{"compound": "LaAgOTe", "space_group": "P4/nmm", "method": "r2SCAN with spin–orbit coupling", "900 K intrinsic carrier concentration [cm⁻³]": 3e+15}
{"compound": "BeAl2S4", "space_group": "I-42m", "system": "at T = 300 K", "method": "r2SCAN", "lattice thermal conductivity κL in the a direction [W/m·K]": 27, "phonon thermal conductivity along b [W/m·K]": 27, "c-axis phonon thermal conductivity kph [W/m·K]": 28}
{"compound": "Ti3VIn2", "space_group": "P-3m1", "method": "r2SCAN", "color coordinate L*": 77, "redness (a*)": 0.00, "yellowness (b*)": 0.00, "C* value in CIELAB color space": 0.00}
{"compound": "FeNi6Al3", "space_group": "P2_1/m", "method": "r2SCAN", "average Bader volume per Fe atom [Å^3]": 10.8, "average Bader volume per Ni atom [Å^3]": 14.4, "average Bader volume per Al atom [Å^3]": 5.7}
{"compound": "ZrIr", "space_group": "Pm-3m", "method": "r2SCAN", "net spin moment [Bohr magnetons per atom]": 0.00}
{"compound": "Pt4SeS3", "space_group": "P-4m2", "system": "electrons", "method": "HSE06 with spin–orbit coupling", "S (600 K, doping 1e+18 cm⁻³) [μV K⁻¹]": -643, "S (600 K, doping 1e+19 cm⁻³) [μV K⁻¹]": -446, "S (600 K, doping 1e+20 cm⁻³) [μV K⁻¹]": -254, "S (600 K, doping 1e+21 cm⁻³) [μV K⁻¹]": -92}
{"compound": "HfTe4", "space_group": "P2_1/m", "method": "r2SCAN", "net spin moment [Bohr magnetons per atom]": 0.00}
{"compound": "melt-quenched amorphous Te0.32Ge0.31Se0.3Sb0.07", "method": "r2SCAN+rVV10", "remark": "a learned potential made the glass", "ion-clamped dielectric constant": 12.1, "static relative permittivity": 21.1}
{"compound": "Mg6ZrSn", "space_group": "Amm2", "method": "r2SCAN", "plasma energy [eV]": 3.64, "Fermi velocity vF (rms) [×10⁵ m/s]": 5.30, "λ × ρ0 [×10⁻¹⁶ Ω m²]": 21.3, "ωp,min [eV]": 3.46, "largest principal plasma frequency [eV]": 3.91, "resistivity scaling figure of merit ρλ for the best axis [×10⁻¹⁶ Ω m²]": 18.9}
{"compound": "BeGeN2", "space_group": "I-42d", "method": "r2SCAN+rVV10", "calculated density [g cm⁻³]": 4.98, "energy above the lowest-energy combination of other phases [meV per atom]": -169, "E_coh [eV atom⁻¹]": 5.21}
{"compound": "Ba3Cu4Si2", "space_group": "Cmmm", "method": "r2SCAN", "shear modulus [GPa]": 17, "E-modulus [GPa]": 45}
{"compound": "Mg2Fe3GeSi2N8", "space_group": "P1", "method": "r2SCAN", "cell volume per atom [Å³ per atom]": 11.1}
{"compound": "ferroelectric orthorhombic HfO2(100) on cubic C(100)", "method": "r2SCAN+rVV10", "separation work [J m⁻²]": 2.96, "shortest film–substrate distance [Å]": 1.42, "dipole-induced potential shift at the interface [eV]": -1.36}
{"compound": "InGa4P2As3", "space_group": "R3m", "system": "(0001) biaxial strain, ε = +1.2%", "method": "PBEsol", "calculated smallest direct gap [eV]": 0.459}
{"compound": "Ca2LaIr", "space_group": "Cmcm", "method": "r2SCAN+rVV10", "5d-projected electron count per La site in the occupied bands": 2.5, "normalized first moment of the occupied La 5d projected density of states about EF [eV]": -1.88, "4f-projected electron count per La site in the occupied bands": 0.2, "normalized first moment of the occupied La 4f projected density of states about EF [eV]": -2.19, "5d-projected electron count per Ir site in the occupied bands": 8.4, "normalized first moment of the occupied Ir 5d projected density of states about EF [eV]": -2.47}
{"compound": "NbNi6Zn", "space_group": "P4/mmm", "method": "r2SCAN", "Curie transition temperature [K]": 45, "mean-field ordering temperature [K]": 54, "TCW [K]": 54, "total magnon bandwidth W_mag [meV]": 92}
{"compound": "Gd2S3-type yttrium sesquioxide", "system": "substitutional N on the O site, 4c site (0.13, 0.25, 0.78)", "method": "HSE06", "remark": "further charges may be stable", "(3+/2+) defect level above the top of the valence band [eV]": 0.70, "(3+/2+) defect level below the bottom of the conduction band [eV]": 3.57, "(2+/1+) defect level above the top of the valence band [eV]": 1.21, "(2+/1+) defect level below the bottom of the conduction band [eV]": 3.06, "(1+/1−) defect level above the top of the valence band [eV]": 2.03, "(1+/1−) defect level below the bottom of the conduction band [eV]": 2.24}
{"compound": "MgCdTi2O6", "space_group": "R3", "method": "HSE06", "calculated smallest valence-to-conduction band separation at the same k-point [eV]": 5.00, "calculated band gap with SOC [eV]": 4.83}
{"compound": "Y6SiAs2S3", "space_group": "C2/m", "method": "r2SCAN", "4d-projected electron count per Y site in the occupied bands": 2.0, "3p-projected electron count per Si site in the occupied bands": 3.2, "normalized first moment of the occupied Si 3p projected density of states about EF [eV]": -1.89, "4s-projected electron count per As site in the occupied bands": 1.5, "normalized first moment of the occupied As 4s projected density of states about EF [eV]": -11.30, "4p-projected electron count per As site in the occupied bands": 3.9}
{"compound": "Li2CoAgH6", "space_group": "P-3m1", "method": "r2SCAN", "r2SCAN gap without SOC [eV]": 1.67}
{"compound": "PdSeO3 (palladium(II) selenite)", "space_group": "P2_1/m", "system": "substitutional Er on the Pd site", "method": "r2SCAN+rVV10 with HSE06 band edges", "remark": "further charges may be stable", "number of unpaired electrons outside 4f shells in charge state +1": 0.00, "number of unpaired electrons outside 4f shells in charge state 0": 1}
{"compound": "Cs3Fe2I8", "space_group": "C2/m", "method": "r2SCAN+U+rVV10", "electronic density of states at the Fermi level N(EF) [per eV per atom]": 0.20}
{"compound": "Ag3PO4 (trisilver phosphate)", "space_group": "C2/c", "system": "p-type transport", "method": "r2SCAN with spin–orbit coupling", "remark": "The undoped crystal's own electrons and holes change the coefficient by 10 μV/K or more up to 10¹⁸ per cm³ at 600 K and up to 10¹⁹ at 900 K, and the second set's often at heavier doping and lower temperature too. Those values, of which some even have their sign reversed, hang on the gap, and on giving electrons and holes the same relaxation time. r2SCAN usually makes a gap too narrow. HSE06 gives these bands a gap of 1.76 eV", "peak thermoelectric power factor per relaxation time at 300 K [×10¹⁰ W/(m K² s)]": 11, "peak thermoelectric power factor per relaxation time at 600 K [×10¹⁰ W/(m K² s)]": 20, "peak thermoelectric power factor per relaxation time at 900 K [×10¹⁰ W/(m K² s)]": 23}
{"compound": "Na6O(SO4)2", "space_group": "Fm-3m", "method": "r2SCAN", "calculated bandgap [eV]": 3.66}
{"compound": "P212121 BaGeO3(001) on P63/mmc InGaO3(0001)", "method": "r2SCAN+rVV10", "separation work [J m⁻²]": 1.17, "shortest film–substrate distance [Å]": 1.91, "dipole-induced potential shift at the interface [eV]": -1.45}
{"compound": "ScPSe3S", "space_group": "P-1", "method": "r2SCAN+rVV10", "effective hole mass at 15 degrees from the direction perpendicular to the a–c plane [mₑ]": 0.53, "mh at 24° to [001] [mₑ]": 2.6, "mh at 18° to [100] [mₑ]": 5.0}
{"compound": "Be2PN3", "space_group": "Cmc2_1", "system": "p-type transport", "method": "HSE06 with spin–orbit coupling", "peak thermoelectric power factor per relaxation time at 300 K for a thermopower magnitude of 100 μV/K or more [×10¹⁰ W/(m K² s)]": 8.4}
{"compound": "Ca2PdZn3Ga4", "space_group": "P-4m2", "method": "r2SCAN", "color coordinate L*": 85, "redness (a*)": 4, "yellowness (b*)": 14, "C* value in CIELAB color space": 14}
{"compound": "Ba2SiSe4", "space_group": "P2_1/m", "system": "interstitial Se", "method": "r2SCAN+rVV10 with HSE06 band edges", "spectral width of the emission at T = 300 K (h⁺ capture, initial q = -2) [eV]": 0.46}
{"compound": "GdCoRu", "space_group": "Imma", "method": "r2SCAN, with independent particles", "193 nm k value of the film": 2.10, "193 nm refractive index (RI) of the film": 1.21}
{"compound": "V2GaGe2", "space_group": "Cmce", "method": "r2SCAN", "cell volume per atom [Å³ per atom]": 15.0}
{"compound": "MgNi2Zn2", "space_group": "P4/mbm", "method": "r2SCAN", "plasma energy [eV]": 5.18, "Fermi velocity vF (rms) [×10⁵ m/s]": 6.39, "λ × ρ0 [×10⁻¹⁶ Ω m²]": 12.2, "ωp,min [eV]": 4.45, "largest principal plasma frequency [eV]": 5.51, "resistivity scaling figure of merit ρλ for the best axis [×10⁻¹⁶ Ω m²]": 11.2}